Calculated properties

HSEsol predicts that MgCdSn2P4 (I-4) has a unit-cell volume (16 atoms) of 393.6 Å³. r²SCAN gives SiGe (I-4m2, tetragonal) a unit-cell volume of 67.70 Å³ and a number of formula units Z of 2. HSE predicts that ordered Mg0.2Zn0.8O (Pna21, orthorhombic) has a unit-cell volume of 476.0 Å³ and a number of atoms in the cell of 40. GGA-PBE predicts that CuFeCl4 (P-42c) has a unit-cell volume of 326.8 Å³, a number of atoms in the cell of 12 and a volume per atom of 27.23 Å³. HSE predicts that ZrBi3CuNa2S8 (C2/m, monoclinic) has a unit-cell volume (Z = 2) of 704.2 Å³ and a volume per atom of 23.48 Å³. r²SCAN predicts that LiNbO3-type SnZnO3 has a unit-cell volume (hexagonal axes, 30 atoms) of 337.8 Å³. PET-OMAD-S+D3(BJ) (machine-learned potential) gives C4H6Te2 (Fdd2, orthorhombic) a unit-cell volume of 1277 Å³ and a number of atoms in the cell of 96. PET-OMAD-S+D3(BJ) (machine-learned potential) predicts that SbSeCl (Pm, monoclinic) has a unit-cell volume of 161.0 Å³, a number of atoms in the cell of 6 and a volume per atom of 26.84 Å³. Stillinger-Weber (force field) predicts that Zn3SSeTe (P3m1, trigonal) has a unit-cell volume of 285.7 Å³ and a number of atoms in the cell of 12. GGA-PBEsol predicts that Cu3Sb (P63/mmc, hexagonal) has a unit-cell volume of 114.2 Å³ and a number of formula units Z of 2. r²SCAN gives VTaHf2N2 (P4mm, tetragonal) a unit-cell volume (Z = 1) of 79.26 Å³. MACE-MPA-0 (machine-learned potential) predicts that Rh3RuMo2Si2 (I4mm, tetragonal) has a unit-cell volume (16 atoms) of 218.8 Å³.